Simulation summary

Hf1 O8 Si2 Zr1 in I4̄m2, #119, for T = 600 K by DFT (r2SCAN) -> frequency at 50% cumulative lattice thermal conductivity for 100 nm grains 105 cm-1, frequency at 90% cumulative lattice thermal conductivity for 100 nm grains 444 cm-1
Nb1 Rh1 V2 in P4₂/mmc, #131 by DFT (r2SCAN) -> worst-axis resistivity scaling figure of merit ρ0 × λ 14.7 ×10⁻¹⁶ Ω m²
Cu1 La2 Se4 Tl1 in Cmcm, #63 by r²SCAN+rVV10 -> mean Bader atomic volume of thallium 31.2 Å^3, mean Bader atomic volume of lanthanum 21.8 Å^3, mean Bader atomic volume of copper 15.3 Å^3, mean Bader atomic volume of selenium 34.1 Å^3
Li2 Pu1 S6 Zr2 in C2/m, #12 by DFT (r2SCAN) -> atomic volume 20.9 Å^3/atom
Ir1 Si2 Y2 in P4/mbm, #127 by DFT (r2SCAN) -> CIE 1976 lightness 71, CIELAB a* (+ red, − green) 1, colour coordinate b* -4, C* value in CIELAB color space 4
Au1 Cu2 Se4 Si1 in I4̄2m, #121 by DFT (r2SCAN) -> ħω_p 2.37 eV, square root of the mean-square Fermi velocity 2.39 ×10⁵ m/s, ρλ 23.3 ×10⁻¹⁶ Ω m², lowest plasma frequency ωp 2.14 eV, maximum Drude plasma frequency 2.48 eV, figure of merit ρλ along the optimal transport axis 20.5 ×10⁻¹⁶ Ω m²
Ag1 Cr1 Ti2 in P4/mmm, #123 by DFT (r2SCAN) -> size of the Cr NMR quadrupolar coupling CQ 7.48 MHz, Cr NQR frequency ν_NQR (highest line) 3.74 MHz, Vzz(Ag) -3.35 ×10²¹ V/m², η of the EFG at Ag 0.00
Au1 In3 Rh2 Y3 in P6̄2m, #189 by DFT (r2SCAN) -> formation energy from the elements -0.82 eV per atom
Au1 Ga1 In1 Zr1 in Pmmm, #47 by DFT (r2SCAN) -> mean Bader atomic volume of zirconium 15.1 Å^3, mean Bader atomic volume of gold 23.6 Å^3, mean Bader atomic volume of indium 19.2 Å^3, mean Bader atomic volume of gallium 18.4 Å^3
I4 In1 Mn1 Tl1 in P2₁/m, #11 by r²SCAN+U+rVV10 -> mean atoms-in-molecules (AIM) charge on Tl 0.62 e, mean atoms-in-molecules (AIM) charge on Mn 1.14 e, mean atoms-in-molecules (AIM) charge on In 0.68 e, mean atoms-in-molecules (AIM) charge on I -0.61 e
Ca7 Sr3 Zn4 in C2/m, #12 by DFT (r2SCAN) -> minimum calcium–zinc bond distance d_min 3.06 Å, minimum strontium–zinc bond distance d_min 3.28 Å
Br1 I1 Zn1 in Pmmn, #59, Li substituting for Zn by r²SCAN+rVV10, against HSE06's band edges -> acceptor ionization energy ΔEA from the valence band edge 0.91 eV, distance of the deepest charge transition level from the closer band edge 0.91 eV
P-4m2 Si3Ge(112) [diamond structure (110)] on F-43m AlP(110) by r²SCAN+rVV10 -> interfacial work of separation 2.64 J/m2, d_min (film–substrate) 2.29 Å, interface dipole 0.380 eV
D022 niobium trialuminide by MS2 -> density of states within about 0.4 eV of the Fermi energy 0.169 states/eV per atom
Ni5 Se8 Zn1 in F4̄3m, #216 by DFT (r2SCAN) -> saturation magnetisation μ_0M_s 0.097 T, P(EF) 75 %
Cs1 Se1 Tl1 in C2/m, #12 by DFT (r2SCAN) (remark: without LO-TO splitting) -> top zone-centre optical mode 124 cm-1
Ag1 O6 Se2 Sr1 in C2/c, #15 by DFT (r2SCAN) -> magnetic transition temperature from mean-field theory (MFT) 59 K, θCW -60 K
PdAsO4 in C2/c by DFT (r2SCAN) -> average palladium spin moment with its induced spin polarisation included 1 Bohr magnetons
Hf1 Ni2 Sb1 in P6₃/mmc, #194 by DFT (r2SCAN) -> rms displacement of Ni along c at 298 K 0.092 Å, root mean square atomic displacement (Ni, ⊥ c, 298 K) 0.082 Å, rms displacement of Hf along c at 298 K 0.064 Å, root mean square atomic displacement (Hf, ⊥ c, 298 K) 0.071 Å, rms displacement of Sb along c at 298 K 0.079 Å, root mean square atomic displacement (Sb, ⊥ c, 298 K) 0.068 Å
As2 K1 in C2/m, #12 by r²SCAN+rVV10 shifted to the HSE06 gap -> refractive index along a* (λ = 589 nm) 2.77, refractive index nb at 589 nm 3.68, refractive index nc at 589 nm 3.73
Cl1 H1 K2 O1 in P2₁/m, #11 by r²SCAN+D3(BJ) -> mean electronic dielectric constant ε∞ 2.276, n_avg (long-wavelength limit, mean over directions) 1.509
Br6 Co1 Ni2 in C2/m, #12 by r²SCAN+U+rVV10 -> electron effective mass along [010] 3.4 m_0, me* (20° from [101]) 37 m_0
CuPt-ordered InGaP2 in R3m, Cr on Ga's site, in the growth that favours it most by r²SCAN with HSE06 band edges -> formation energy E_f of the defect with charge +1 for a Fermi level at the top of the valence band 1.19 eV, formation energy E_f of the defect with charge 0 for a Fermi level at the top of the valence band 1.29 eV, formation energy E_f of the defect with charge -1 for a Fermi level at the top of the valence band 2.16 eV, formation energy E_f of the defect with charge -2 for a Fermi level at the top of the valence band 3.90 eV
CaY3Fe in Pm-3m by DFT (r2SCAN) -> mean Bader atomic volume of calcium 20.7 Å^3, mean Bader atomic volume of yttrium 29.1 Å^3, mean Bader atomic volume of iron 49.7 Å^3